DFT results

Bi$_{2}$La$_{3}$S (P-3m1)
functional: r²SCAN+rVV10
E$_{hull}$: 55 meV atom⁻¹
cohesive energy (E$_{coh}$): 5.11 eV per atom
DOS at the Fermi level: 0.38 per eV per atom
band value of the electronic specific heat coefficient: 5.34 mJ/(mol K²)
ρ: 7.41 g cm⁻³
ΔH$_{f}$ (incl. SOC): -1.629 eV per atom

Ga$_{4}$Ni$_{2}$Zr (Pnma)
functional: r2SCAN
E$_{hull}$: 34 meV atom⁻¹
cohesive energy (E$_{coh}$): 4.27 eV per atom
DOS at the Fermi level: 0.40 per eV per atom
band value of the electronic specific heat coefficient: 6.65 mJ/(mol K²)
ρ: 7.89 g cm⁻³

La3Sb2Se (P-3m1)
functional: r²SCAN+rVV10
E$_{hull}$: 6 meV atom⁻¹
cohesive energy (E$_{coh}$): 5.27 eV per atom
DOS at the Fermi level: 0.34 per eV per atom
band value of the electronic specific heat coefficient: 4.80 mJ/(mol K²)
ρ: 6.29 g cm⁻³
ΔH$_{f}$ (incl. SOC): -1.780 eV per atom

SnNiMg$_{2}$ (P6$_{3}$/mmc)
functional: r2SCAN
E$_{hull}$: 31 meV atom⁻¹
cohesive energy (E$_{coh}$): 3.05 eV per atom
DOS at the Fermi level: 0.28 per eV per atom
band value of the electronic specific heat coefficient: 2.60 mJ/(mol K²)
ρ: 5.17 g cm⁻³
ΔH$_{f}$ (incl. SOC): -0.216 eV per atom